DFT results

When KCu3P3O8F6 in C2/c is calculated with DFT-r2SCAN, the elastic modulus c$_{44}$ is 20.6 GPa, the elastic modulus c$_{55}$ is 14.9 GPa, the elastic modulus c$_{66}$ is 11.9 GPa, the elastic modulus c$_{15}$ is 6.4 GPa, the elastic modulus c$_{25}$ is 3.3 GPa and the elastic modulus c$_{35}$ is -1.0 GPa.
When ZrPdPt$_2$ in P4/mmm is calculated with DFT-r2SCAN, the imaginary part of the interband dielectric function at 3 eV is 28 and the imaginary part of the interband dielectric function at 5 eV is 9.4.
When ZnCoTeO$_6$ in P$\bar{3}$1c is calculated with DFT-HSE06, the largest unsigned sphere-projected magnetic moment among cobalt sites is 0.98 μ_B.
We ran DFT-r2SCAN on the (110) surface of A15 Nb$_3$Te (top layer Te, then Nb) and found that its work function Φ is 4.04 eV.
We ran DFT-r2SCAN on Tl$_2$IrF$_6$ in P$\bar{3}$m1 and found that its E$_{form}$ is -1.90 eV atom⁻¹.
We ran DFT-r2SCAN on Mg$_2$Hf$_2$Pt$_3$ in R$\bar{3}$m and found that its highest NQR transition frequency for Hf is 416 MHz.
We ran DFT-r2SCAN on Au$_2$InSn in Pm and found that its ⟨V$_{Bader}$⟩(Au) is 23.8 Å^3, its ⟨V$_{Bader}$⟩(In) is 19.0 Å^3 and its ⟨V$_{Bader}$⟩(Sn) is 20.5 Å^3.
When NaCdCl$_3$ in R$\bar{3}$ is calculated with r²SCAN+rVV10, the m$_e$* is 0.43 m₀.
When InGa$_3$Te$_3$Se in P3m1 (-1.5% biaxial strain in the (0001) plane) is calculated with r²SCAN+D3(BJ) (remark: without LO-TO splitting), the highest phonon wavenumber at q = 0 (without LO–TO splitting) is 294 1/cm.
When Tl$_4$I$_3$F in Immm is calculated with DFT-HSE06, the theoretical bandgap is 2.22 eV.
We ran DFT-r2SCAN on La$_4$CoAu$_3$ in P4/mmm and found that its density of electronic states at ε$_F$ is 0.83 per eV per atom.
We ran r²SCAN+rVV10 with HSE06 band edges on C on P's site in CuIn3P2Te2 in P-4m2 (in the growth that favours it most) and found that its defect formation energy at mid-gap is 2.67 eV.
We ran r²SCAN+rVV10 on CsH (caesium hydride) in Cmcm and found that its theoretical minimum direct band gap is 2.97 eV. As measured, CsH (Fm-3m) has a band gap of 4.4 eV (at zero pressure).
When Zn$_2$Co$_3$O$_8$ in P6$_3$mc is calculated with r²SCAN+U shifted to the HSE06 gap, the n(0) is 2.76, the ion-clamped dielectric constant is 7.62, the refractive index at 589 nm is 3.31, the Δn (long-wavelength limit) is 0.338, the refractive-index anisotropy at 589 nm is 0.616 and the threshold energy for direct absorption of 1 per micrometer is 2.36 eV.
When ramsdellite titanium(IV) oxide is calculated with PET-OMAD-S (machine-learned potential), the lowest ω$_{opt}$(Γ) (< 0 if imaginary) is 49.73 1/cm.
When Cu$_3$Al$_3$SeS$_5$ in P31m is calculated with DFT-r2SCAN (remark: without LO-TO splitting), the highest phonon wavenumber at q = 0 (without LO–TO splitting) is 520 1/cm.
We ran DFT-r2SCAN on YCu5 on Si(001) and found that its interface energy is 0.40 J m-2.
When Ru$_6$Al$_5$P in Immm is calculated with DFT-r2SCAN, the elastic modulus c$_{44}$ is 121 GPa, the elastic modulus c$_{55}$ is 126 GPa and the elastic modulus c$_{66}$ is 115 GPa.
We ran DFT-r2SCAN on Ag3VS4 in C2/c and found that its E$_{hull}$ is 67 meV per atom, its cohesive energy per atom is 3.57 eV atom⁻¹ and its ρ is 4.71 g/cm³.
When Os$_2$Al$_3$ in I4/mmm is calculated with DFT-r2SCAN, the ρ is 11.21 g/cm³, the decomposition energy (negative if stable) is 12 meV per atom, the cohesive energy per atom is 5.96 eV atom⁻¹ and the density of states at the Fermi energy is 0.29 per eV per atom.
We ran DFT-HSE06 on NiPd3Te8 in C2/m and found that its theoretical band gap energy E$_g$ of the free-standing monolayer is 0.24 eV.
We ran DFT-r2SCAN on K2La2O(BO3)2 in P21/c and found that its elastic modulus c$_{46}$ is -1.2 GPa.
When interstitial O in Ca4NiO6 in R-3c is calculated with r²SCAN with HSE06 band edges (remark: further charges may be stable), the 0–0 transition energy for electron capture starting from charge state +1 is 2.46 eV, the relaxation energy for electron capture in charge state +1 is 1.18 eV, the E$_{em}$ (radiative e⁻ capture, initial charge +1) is 1.28 eV and the emission linewidth at 300 K for electron capture by the +1 charge state is 0.64 eV.
We ran DFT-r2SCAN on Y$_8$P$_3$S$_4$ in R$\bar{3}$m and found that its net spin moment is 0.00 μB/atom.
When MgRh$_4$Sn$_2$ in R$\bar{3}$m is calculated with DFT-r2SCAN, the occupation n_4d per Rh atom is 8.6, the mean energy of the filled rhodium 4d states measured from the Fermi level is -2.13 eV, the occupation n_5s per Sn atom is 1.3, the mean energy of the filled tin 5s states measured from the Fermi level is -8.16 eV, the occupation n_5p per Sn atom is 2.7 and the mean energy of the filled tin 5p states measured from the Fermi level is -3.65 eV.
We ran DFT-r2SCAN on VSe$_2$I$_2$ in C2/m and found that its interlayer slip barrier per unit area is 0.28 meV Å⁻² and its sliding barrier ΔE$_{slide}$ (larger value if there are two inequivalent gaps) is 0.28 meV Å⁻².
We ran r²SCAN+rVV10 on MgCdZn2Se4 in I-42m and found that its mean atoms-in-molecules (AIM) charge on Mg is 1.64 e, its mean atoms-in-molecules (AIM) charge on Cd is 0.80 e, its mean atoms-in-molecules (AIM) charge on Zn is 0.84 e and its mean atoms-in-molecules (AIM) charge on Se is -1.03 e.
When Mg$_4$Rh$_5$Ge in P4/mmm is calculated with DFT-r2SCAN, the imaginary part of the interband dielectric function at 3 eV is 9.2 and the imaginary part of the interband dielectric function at 5 eV is 6.8.
When beta-cobaltous sulfate is calculated with r²SCAN+U, the elastic modulus c$_{44}$ is 43.5 GPa, the elastic modulus c$_{55}$ is 48.2 GPa and the elastic modulus c$_{66}$ is 48.7 GPa.
We ran r²SCAN+rVV10 with HSE06 band edges on a film of rhombohedral barium titanate (11$\bar{2}$0) on orthorhombic strontium stannate (001) and found that its E$_v$(BaTiO$_3$) - E$_v$(SrSnO$_3$) is 0.05 eV and its E$_c$(BaTiO$_3$) - E$_c$(SrSnO$_3$) is 0.15 eV.
We ran DFT-HSE06 on As on Ge's site next to interstitial H in rutile GeO2 in P42/mnm and found that its (+2/0) transition level above the valence band is 2.99 eV and its (+2/0) transition level below the conduction band is 0.75 eV.
We ran DFT-r2SCAN on CoTe2 in P-3m1 and found that its temperature coefficient of resistivity at 300 K is 0.35 % per K, its electrical resistivity at 77 K is 4.9 μΩ cm, its 300 K resistivity of a 8 nm line along the most conductive of the three axes is 36 μΩ cm, its current-weighted average electron MFP ⟨ℓ⟩ at 300 K is 6.6 nm, its transport relaxation time τ$_{tr}$ (Drude model, 300 K) is 9.3 fs and its Wiedemann–Franz electronic thermal conductivity at 300 K is 27 W/m·K.